Computed values

[WC] platinum monogermanide [P-6m2] (remark: doubtful: it relaxed to a cell whose proportions differ from the given one's by over 8%): unit cell volume (Z = 2) = 69.87 Å³
[LDA] Ga3InAs3Sb [Cm]: conventional cell volume = 403.4 Å³, number of formula units Z = 2
[MACE-MPA-0 (machine-learned potential)] SnTlCd2Ti12 [P-6m2]: cell volume = 287.9 Å³, number of atoms in the cell = 16
[PBEsol] ZnRh4Zr2Y [R-3m]: volume of the conventional unit cell (hexagonal axes) = 401.5 Å³, number of formula units Z = 3, volume per atom = 16.73 Å³
[r2SCAN] MoY2O6 [I-42m]: unit-cell volume = 255.6 Å³, number of formula units Z = 2, volume per atom = 14.20 Å³
[MACE-MPA-0 (machine-learned potential)] InB2N2P [P3m1]: unit cell volume = 65.61 Å³, number of atoms in the cell = 6, volume per atom = 10.94 Å³
[r2SCAN] Sc2SiSe [R-3m]: unit cell volume (hexagonal axes, 12 atoms) = 248.7 Å³
[r2SCAN] Zn2Cu4Y3 [C2/m]: unit cell volume (Z = 2) = 334.4 Å³
[PBEsol] CuLiP [P4/nmm]: volume of the unit cell = 81.78 Å³, number of atoms in the cell = 6
[r2SCAN] BaTeO6S [P2_12_12_1]: unit cell volume = 663.8 Å³, number of atoms in the cell = 36
[r2SCAN] Al3In3P3Sb2As [P31m]: volume of the unit cell (12 atoms) = 314.3 Å³, volume per atom = 26.19 Å³
[MACE-MPA-0 (machine-learned potential)] Ga6As3P2Sb [Cm]: unit-cell volume (24 atoms) = 567.5 Å³, volume per atom = 23.65 Å³
[HSEsol] In2Na2GeSe6 [Cc]: cell volume V (Z = 4) = 1255 Å³
[B3PW91] HgAl2O4 [P-42m]: conventional cell volume (7 atoms) = 95.26 Å³
[PBE] Nb2CAs MAX phase: cell volume = 115.4 Å³, number of formula units Z = 2
[LDA] Li5PSe [P4/mmm]: cell volume = 101.0 Å³, number of atoms in the cell = 7